Calculated properties

AuZnInSe₃ (Cm), P1-ordered, unlike-pair fraction 57% | r2SCAN meta-GGA (remark: doubtful: it includes the strain energy of another functional's geometry) | formation energy -0.53 eV per atom
Nb₂Cu₂Si₂Sb (Pmmn), nonmagnetic calculation | r2SCAN+rVV10 | formation energy -0.28 eV per atom
Mg2PbZnS4 (Pm) | DFT (PBEsol) | formation energy -0.92 eV per atom
PbBi5O7(NO3)4F (P1), no spin | optB86b-vdW | formation energy -0.95 eV per atom
Ti₄Mn₂Rh₄Au₂AlGa₃ (Fmm2) | HSE06 hybrid DFT | formation energy -0.58 eV per atom
MnCo3Ga4 (P4/mmm) | r2SCAN meta-GGA (remark: doubtful) | formation energy -0.18 eV per atom
Pb5SnSe6 (P4/mmm) | r2SCAN meta-GGA | formation energy -0.63 eV per atom
NpFe₄Al₈ (I4/mmm) | r2SCAN meta-GGA | formation energy -0.33 eV per atom